Simulation summary

## silver copper aluminum sulfide AgCuAl2S4 (I-4)
HSE06 results
conventional cell volume (16 atoms): 320.0 Å³
volume per atom: 20.00 Å³

## intermetallic W3MnIr4 (I4/mmm)
r2SCAN results
volume of the conventional unit cell: 233.3 Å³
number of formula units Z: 2

## scandium tin oxide Sc3SnO (P4/mbm)
r2SCAN results
unit cell volume: 176.5 Å³
number of formula units Z: 2
volume per atom: 17.65 Å³

## intermetallic CrAu4Mg3 (I4/mmm)
r2SCAN results
remark: not the ground state
conventional cell volume (16 atoms): 275.8 Å³
volume per atom: 17.24 Å³

## barium palladium fluoride BaPdF4 (I4/mcm)
PBE results
unit cell volume: 434.6 Å³
number of formula units Z: 4

## intermetallic Y4Au3Zn (P4/mmm)
AM05 results
cell volume V: 177.8 Å³
number of formula units Z: 1

## ZrTi5C2N2 (C2)
GFN1-xTB (tight binding) results
conventional cell volume: 231.3 Å³
number of formula units Z: 2

## copper aluminum sulfide Cu3AlS4 (P3m1)
r2SCAN+rVV10 results
unit cell volume: 139.0 Å³
number of formula units Z: 1

## intermetallic Pd2Cu7Sn3 (Imm2)
r2SCAN+rVV10 results
unit cell volume: 342.4 Å³
number of formula units Z: 2
volume per atom: 14.27 Å³

## calcium rhenium boride CaReB4 (Cmmm)
PBE results
cell volume V (Z = 4): 249.1 Å³

## intermetallic CoPdPt7 (Fmm2)
EAM (force field) results
unit cell volume (Z = 4): 522.6 Å³

## hexagonal vanadium diboride
PBEsol results
conventional cell volume (Z = 1): 22.98 Å³

## intermetallic Co3Fe (Pm-3m)
PBEsol results
volume of the conventional unit cell (Z = 1): 42.26 Å³

## MgIn2GeO6 (R3)
r2SCAN+U results
volume of the conventional unit cell (hexagonal axes): 334.8 Å³
number of atoms in the cell: 30
volume per atom: 11.16 Å³

## intermetallic Fe2CoNi2 (Imm2)
EAM (force field) results
unit-cell volume (Z = 2): 112.5 Å³

## TaTi2Ru3 (P4/mmm)
r2SCAN results
cell volume: 88.97 Å³
number of atoms in the cell: 6